## LaGe (space group Cmcm), (021) surface, ending in La over Ge
DFT-r2SCAN results
outer atoms move out from slab middle (La): -0.02 Å

## BaTeO4 (space group P21/c), (10-2) surface, ending in BaO over O
DFT-r2SCAN results
outer atoms move out from slab middle (Ba): -0.32 Å
outer atoms move out from slab middle (O): -0.05 Å

## orthorhombic SrCaCuGeSi2 (space group Fmmm), (0 1 0)-oriented surface, outermost layer half a plane of SrCa, subsurface CuGeSi2
DFT-r2SCAN results
outer atoms move out from slab middle (Sr): -0.19 Å
outer atoms move out from slab middle (Ca): -0.53 Å

## tetragonal YRu2Ge2 (space group I4/mmm), (1 0 1)-oriented surface, outermost layer Ge, subsurface Ru
DFT-r2SCAN results
outer atoms move out from slab middle (Ge): 0.03 Å